According to r²SCAN, CaAg4Au4 (#139) has an E_hull of 74 meV/atom, an atomization energy per atom of 3.26 eV/atom, a D(E_F) of 0.31 per eV per atom, a bare linear specific-heat coefficient γ_b of 6.48 mJ/(mol K²), a density of 12.63 g cm⁻³ and a formation energy E_f calculated with spin–orbit coupling (SOC) of -0.226 eV/atom. At the r2SCAN+rVV10 level, Rb2AgCl3F (#71) shows an E_hull of 37 meV/atom, an atomization energy per atom of 3.15 eV/atom, a D(E_F) of 0.29 per eV per atom, a bare linear specific-heat coefficient γ_b of 4.83 mJ/(mol K²) and a density of 3.71 g cm⁻³. According to r²SCAN, CsHg2F8 (#71) has an E_hull of 0.0 meV/atom, an atomization energy per atom of 2.34 eV/atom, a D(E_F) of 0.20 per eV per atom, a bare linear specific-heat coefficient γ_b of 5.3 mJ/(mol K²), a density of 5.16 g cm⁻³ and a formation energy E_f calculated with spin–orbit coupling (SOC) of -1.569 eV/atom. According to r2SCAN+U+rVV10, Cs3Mn2I8 (R-3m) has an E_hull of 76 meV/atom, a D(E_F) of 0.54 per eV per atom, a bare linear specific-heat coefficient γ_b of 16.4 mJ/(mol K²), a density of 4.23 g cm⁻³ and a formation energy E_f calculated with spin–orbit coupling (SOC) of -1.169 eV/atom. At the r²SCAN level, Nb2Ga3Al3 (#115) shows an E_hull of 37 meV/atom, an atomization energy per atom of 4.42 eV/atom, a D(E_F) of 0.15 per eV per atom, a bare linear specific-heat coefficient γ_b of 2.72 mJ/(mol K²) and a density of 6.34 g cm⁻³. At the r²SCAN level, CaNb4Se8 (C2/m) shows an E_hull of 66 meV/atom, an atomization energy per atom of 4.87 eV/atom, a D(E_F) of 0.06 per eV per atom, a bare linear specific-heat coefficient γ_b of 1.8 mJ/(mol K²) and a density of 5.46 g cm⁻³. According to r²SCAN, ThRhSi3 (#107) has an E_hull of 0.0 meV/atom, an atomization energy per atom of 5.91 eV/atom, a D(E_F) of 0.31 per eV per atom, a bare linear specific-heat coefficient γ_b of 3.65 mJ/(mol K²), a density of 7.93 g cm⁻³ and a formation energy E_f calculated with spin–orbit coupling (SOC) of -0.830 eV/atom. At the r²SCAN level, Ni4IrGa5 (#123) shows an E_hull of 53 meV/atom, an atomization energy per atom of 4.36 eV/atom, a D(E_F) of 0.38 per eV per atom, a bare linear specific-heat coefficient γ_b of 9.0 mJ/(mol K²), a density of 10.45 g cm⁻³ and a formation energy E_f calculated with spin–orbit coupling (SOC) of -0.364 eV/atom. According to r2SCAN+U, Ba3Fe2ZrO9 (#164) has an E_hull of 41 meV/atom, a D(E_F) of 0.08 per eV per atom, a bare linear specific-heat coefficient γ_b of 2.9 mJ/(mol K²) and a density of 6.38 g cm⁻³. At the r²SCAN level, Ni6Sb2P (#189) shows an E_hull of 111 meV/atom, an atomization energy per atom of 4.24 eV/atom, a D(E_F) of 0.67 per eV per atom, a bare linear specific-heat coefficient γ_b of 14.22 mJ/(mol K²), a density of 8.62 g cm⁻³ and a formation energy E_f calculated with spin–orbit coupling (SOC) of -0.195 eV/atom. According to r²SCAN, La2Pt4GaSb3 (P-4m2) has an E_hull of 21 meV/atom, an atomization energy per atom of 5.13 eV/atom, a D(E_F) of 0.37 per eV per atom, a bare linear specific-heat coefficient γ_b of 8.8 mJ/(mol K²), a density of 11.29 g cm⁻³ and a formation energy E_f calculated with spin–orbit coupling (SOC) of -1.001 eV/atom. At the r²SCAN level, Ca2Mn12P7 (#174) shows an E_hull of 27 meV/atom, an atomization energy per atom of 3.85 eV/atom, a D(E_F) of 0.50 per eV per atom, a bare linear specific-heat coefficient γ_b of 24.6 mJ/(mol K²) and a density of 5.23 g cm⁻³. At the r²SCAN level, HfNbN (#129) shows an E_hull of 45 meV/atom, an atomization energy per atom of 7.09 eV/atom, a D(E_F) of 0.49 per eV per atom, a bare linear specific-heat coefficient γ_b of 3.42 mJ/(mol K²), a density of 11.24 g cm⁻³ and a formation energy E_f calculated with spin–orbit coupling (SOC) of -1.230 eV/atom. At the r²SCAN level, NiPt3Ge4 (#6) shows an E_hull of 5 meV/atom, an atomization energy per atom of 5.07 eV/atom, a D(E_F) of 0.29 per eV per atom, a bare linear specific-heat coefficient γ_b of 5.52 mJ/(mol K²), a density of 12.37 g cm⁻³ and a formation energy E_f calculated with spin–orbit coupling (SOC) of -0.396 eV/atom. At the r²SCAN level, VCrRh6 (#123) shows an E_hull of 20 meV/atom, an atomization energy per atom of 5.37 eV/atom, a D(E_F) of 0.99 per eV per atom, a bare linear specific-heat coefficient γ_b of 18.72 mJ/(mol K²) and a density of 11.05 g cm⁻³. According to r²SCAN, WNiPt14 (#123) has an E_hull of 21 meV/atom, an atomization energy per atom of 5.88 eV/atom, a D(E_F) of 1.09 per eV per atom, a bare linear specific-heat coefficient γ_b of 41.0 mJ/(mol K²), a density of 20.5 g cm⁻³ and a formation energy E_f calculated with spin–orbit coupling (SOC) of -0.109 eV/atom.